{"formula": "Remeika phase La3Rh4Sn13", "case": "(111)-oriented surface, terminated by 3 Sn, with Sn and 3 Sn beneath", "xc": "r²SCAN", "work function φ [eV]": 4.15}
{"formula": "Y2CdGe2", "sg": "No. 127", "case": "(001)-oriented surface, terminated by 2 Y, with CdGe2 beneath", "xc": "r²SCAN", "work function φ [eV]": 3.60}
{"formula": "Ti3BeB4C", "sg": "No. 38", "case": "(130)-oriented surface", "xc": "r²SCAN", "work function φ [eV]": 4.20}
{"formula": "Y2Fe2B2C", "sg": "C2/m", "case": "(001) surface, ending in Y over B", "xc": "r²SCAN", "work function φ [eV]": 2.23}
{"formula": "In5Sn", "sg": "No. 155", "case": "(10-10)-oriented surface, 4.9 Å film", "xc": "LDA", "work function φ [eV]": 4.15}
{"formula": "EuIrSi3", "sg": "No. 107", "case": "(101)-oriented surface, Eu-terminated, with Si beneath", "xc": "r²SCAN", "work function φ [eV]": 2.27}
{"formula": "SmIrSb", "sg": "No. 62", "case": "(101)-oriented surface", "xc": "r²SCAN+rVV10", "work function φ [eV]": 3.19}
{"formula": "BaCu2Ga", "sg": "No. 166", "case": "(0001)-oriented surface, Cu-terminated, with Ga beneath", "xc": "r²SCAN", "work function φ [eV]": 4.58}
{"formula": "WFe4SiB2", "sg": "No. 140", "case": "(101)-oriented surface", "xc": "r²SCAN", "work function φ [eV]": 4.55}
{"formula": "HfZrCoAs", "sg": "No. 11", "case": "(100)-oriented surface, 9.9 Å film", "xc": "HISS", "work function φ [eV]": 3.99}
{"formula": "AlB2-type scandium diboride", "sg": "No. 191", "case": "(10-12)-oriented surface", "xc": "r²SCAN", "work function φ [eV]": 3.87, "experiment": "ScB2 (P6/mmm): work function 2.9 eV (Richardson constant 4.6 A/cm2K2)"}
{"formula": "Ti2Pd2In", "sg": "No. 127", "case": "(100)-oriented surface, 7.4 Å film", "xc": "LDA", "work function φ [eV]": 3.93}
{"formula": "Mo3S4", "sg": "No. 2", "case": "(010)-oriented surface, S-terminated, with 2 Mo and S beneath", "xc": "r²SCAN", "work function φ [eV]": 5.02}
{"formula": "TiFe4Sn", "sg": "No. 216", "case": "(110)-oriented surface, terminated by a half layer of Fe, with TiFe2Sn beneath", "xc": "r²SCAN", "work function φ [eV]": 3.91}
{"formula": "Ag2PbHgSe2S2", "sg": "No. 5", "case": "(201)-oriented surface", "xc": "r²SCAN+rVV10", "work function φ [eV]": 5.28}
{"formula": "AcAl3", "sg": "P63/mmc", "case": "(10-10) surface", "xc": "r²SCAN", "work function φ [eV]": 2.56}